First-principles data

Ag3Cu3P2S8 (P1)
functional: r²SCAN
cell volume per atom: 19.1 Å³ per atom